Simulation summary

1. YPTe (Pnma): r²SCAN shifted to the HSE06 gap static index of refraction (electronic only) 3.68, high-frequency dielectric constant ε∞ 13.6, refractive index at a wavelength of 589 nm 3.72, birefringence Δn at long wavelengths 0.214, birefringence at 589 nm 0.311, absorption threshold for vertical transitions at α = 1 μm⁻¹ 0.96 eV
2. YbFrI3 (Cmcm): r²SCAN+rVV10 convex hull distance ΔE_hull 0.0 meV per atom, ρ 5.94 g cm⁻³, formation energy with SOC -1.716 eV per atom